First-principles data

r2SCAN+rVV10 run on tetragonal AmOI (P4/nmm, tetragonal) finished: site-projected magnetic moment of Am = 5.43 μB, site-projected magnetic moment of O = -0.07 μB
r2SCAN run on rhombohedral MgMnPt4Al2 (R-3m, rhombohedral) finished: site-projected magnetic moment of Mn = 4.01 μB